First-principles data

## Ba5Ti2N6 (P-1), electrons
HSE06+SOC results
absolute Seebeck coefficient S(T = 900 K) at doping level N = 1e+18 cm⁻³: -653 uV/K
absolute Seebeck coefficient S(T = 900 K) at doping level N = 1e+19 cm⁻³: -455 uV/K
absolute Seebeck coefficient S(T = 900 K) at doping level N = 1e+20 cm⁻³: -261 uV/K
absolute Seebeck coefficient S(T = 900 K) at doping level N = 1e+21 cm⁻³: -97 uV/K

## WMoMn2P4 (No. 187)
r²SCAN results
shortest Mn–P distance: 2.37 Å
shortest Mo–P distance: 2.46 Å
shortest W–P distance: 2.46 Å

## Al4C2SeS (No. 82), free carriers (electrons)
r2SCAN+SOC results
maximum PF/τ at 300 K: 3.1 ×10¹⁰ W/(m K² s)
maximum PF/τ at 600 K: 11 ×10¹⁰ W/(m K² s)
maximum PF/τ at 900 K: 23 ×10¹⁰ W/(m K² s)

## ScZr2Co2 (P4/mbm)
r²SCAN results
mean Bader charge on scandium atoms: 1.18 e
mean Bader charge on zirconium atoms: 1.12 e
mean Bader charge on cobalt atoms: -1.72 e

## TiCrAs2 (0001) surface (No. 164), outermost layer 2 Cr, subsurface As and, on the other side, outermost layer As, subsurface As and 2 Ti
r²SCAN results
surface energy averaged over both terminations: 1.76 J/m²
isotropic part of the mean tensile surface stress: 0.1 N/m

## CoN2Se2 (No. 12)
r2SCAN+rVV10 results
net magnetization: 0.0 μB/atom

## Sr2PbF6 (No. 71)
r²SCAN results
energy above the convex hull: 0.0 meV atom⁻¹
energy of cohesion: 4.98 eV per atom
density: 5.53 g cm⁻³
ΔEf with SOC: -3.638 eV per atom

## HfTiZn (No. 107)
r²SCAN results
number of electrons in occupied 5d states per Hf atom: 3.3
Hf 5d-band center vs. EF (occupied states): -1.75 eV
number of electrons in occupied 3d states per Ti atom: 3.0
Ti 3d-band center vs. EF (occupied states): -1.37 eV
number of electrons in occupied 3d states per Zn atom: 9.9
Zn 3d-band center vs. EF (occupied states): -7.34 eV